Calculated properties

Within HSE, Sr$_{3}$LaC$_{2}$N$_{4}$F$_{5}$ in Cm, monoclinic is found to have a total magnetic moment per atom of 0.00 μ_B/atom. Within r²SCAN, In$_{3}$TiSc$_{12}$ in P4/mmm, tetragonal is found to have a total magnetic moment per atom of 0.20 μ_B/atom. Within TM, the FeCrV(100) surface in P4/nmm, tetragonal (7.1 Å film) (remark: doubtful) is found to have a total magnetic moment per atom of 0.74 μ_B/atom. BiHfCl7 in Pmc21 was studied in rev-vdW-DF2, where its total magnetic moment per atom equals 0.00 μ_B/atom. Within r²SCAN, Hf$_{2}$Y$_{2}$N$_{3}$ in C2/m, monoclinic is found to have a total magnetic moment per atom of 0.00 μ_B/atom. Within vdW-DF-cx, In$_{2}$ScSe$_{4}$ in R$\bar{3}$m, rhombohedral is found to have a total magnetic moment per atom of 0.00 μ_B/atom. Within r2SCAN+rVV10, Li2PaSnCl8 in P-1 is found to have a total magnetic moment per atom of 0.08 μ_B/atom. Within r²SCAN, TiSiAs in P4/nmm, tetragonal is found to have a total magnetic moment per atom of 0.00 μ_B/atom. Gd2Si2O7 in C2/m (+0.75% biaxial strain in the (100) plane) was studied in HSE, where its total magnetic moment per atom equals 1.27 μ_B/atom. Within r²SCAN, Rh$_{2}$Rb$_{5}$O$_{6}$ in C2/c, monoclinic is found to have a total magnetic moment per atom of 0.00 μ_B/atom. Within r²SCAN, AgCo$_{2}$La$_{2}$ in Cmmm, orthorhombic is found to have a total magnetic moment per atom of 0.00 μ_B/atom. VZnAl2 in P4/mmm was studied in r²SCAN, where its total magnetic moment per atom equals 0.00 μ_B/atom. Within r²SCAN, Co3Ni2Pd in C2/m is found to have a total magnetic moment per atom of 1.24 μ_B/atom. Within r2SCAN+rVV10, C22H26Br2CuN2O4 in P-1 is found to have a total magnetic moment per atom of 0.02 μ_B/atom. UCdPbO$_{6}$ in Cmmm, orthorhombic was studied in r²SCAN, where its total magnetic moment per atom equals 0.00 μ_B/atom. Within HSE, the Al$_{2}$Fe$_{3}$Si(10$\bar{1}$0) surface in P6$_{3}$/mmc, hexagonal (8.3 Å film) is found to have a total magnetic moment per atom of 1.20 μ_B/atom.